Computed values

half-Heusler lanthanum platinum bismuthide in F-43m, No. 216 was studied in CHGNet 0.3.0 (machine-learned potential), where its volume of the conventional unit cell (12 atoms) equals 338.3 Å³.
Mg1 O2 Sr1 in P4/nmm, No. 129 was studied in AM05, where its volume of the conventional unit cell equals 109.6 Å³ and its number of formula units Z equals 2.
PX-phase lead titanate was studied in PET-MAD-S 1.6 (machine-learned potential), where its volume of the conventional unit cell equals 586.7 Å³ and its number of atoms in the cell equals 40.
cubic zinc sulfide was studied in PBEsol, where its volume of the conventional unit cell equals 153.9 Å³ and its number of atoms in the cell equals 8.
Within r2SCAN+rVV10, Bi2 O4 Sr1 in I4/mmm, No. 139 is found to have a volume of the conventional unit cell (Z = 2) of 243.7 Å³.
Al1 In1 P2 in Cm, No. 8 was studied in PBEsol, where its volume of the conventional unit cell equals 364.2 Å³ and its number of atoms in the cell equals 16.
Within r²SCAN, VRe2 in I4/mmm is found to have a volume of the conventional unit cell (Z = 2) of 84.66 Å³.
perovskite GdTiO3 was studied in r2SCAN+U, where its volume of the conventional unit cell equals 237.2 Å³ and its number of formula units Z equals 4.
barium peroxide in I41/amd, No. 141 was studied in LDA, where its volume of the conventional unit cell equals 279.5 Å³ and its number of atoms in the cell equals 12.
Within PBEsol, Al1 Cu2 Ga2 Sc1 in Cccm, No. 66 is found to have a volume of the conventional unit cell of 364.1 Å³, a number of formula units Z of 4 and a volume per atom of 15.17 Å³.
Ge2 Ir1 La1 Pd1 in P4/nmm, No. 129 was studied in r²SCAN, where its volume of the conventional unit cell (10 atoms) equals 191.9 Å³.
Within r²SCAN, zirconia in P4/n, No. 85 is found to have a volume of the conventional unit cell of 328.5 Å³, a number of formula units Z of 10 and a volume per atom of 10.95 Å³.